KAgO2 [C2/c] by DFT (r2SCAN) → unit-cell volume (Z = 4) 314.5 Å³
CaC2-type barium carbide by rev-vdW-DF2 → conventional cell volume 135.8 Å³, number of formula units Z 2
Ti$_5$Os$_8$Sn$_3$ [Pm$\bar{3}$m, #221] by r2SCAN+rVV10 → unit cell volume (16 atoms) 243.4 Å³, volume per atom 15.21 Å³
InAlGaSe$_3$ [Cm, #8] by rev-vdW-DF2 → cell volume V (Z = 4) 637.9 Å³
Sc$_2$CuAu [P4/mmm, #123] by AM05 → cell volume V (Z = 1) 70.65 Å³
ZnSnHg$_4$S$_2$Se$_4$ [Cm, #8] by hybrid DFT (HSE06) → unit cell volume (Z = 2) 669.1 Å³
phi-AgIn2 [I4/mcm] by r2SCAN+D4+SOC → cell volume V 264.9 Å³, number of atoms in the cell 12, volume per atom 22.07 Å³
Mo$_3$Cr$_2$MnB$_4$ [Pm, #6] by DFT (r2SCAN) → unit cell volume 102.3 Å³, number of atoms in the cell 10
SiSn [R-3m] by DFT (PBE) → unit-cell volume (hexagonal axes, 12 atoms) 332.9 Å³
ordered Cd$_{0.5}$Zn$_{0.5}$O [Pmc2$_1$, #26] by DFT (PBE) → cell volume (8 atoms) 116.5 Å³, volume per atom 14.57 Å³
VWPt6 [P-6m2] by DFT (PBEsol) → unit-cell volume 118.1 Å³, number of formula units Z 1
CdGa4As4Te [R3m] by DFT (PBEsol) → cell volume (hexagonal axes, Z = 3) 738.6 Å³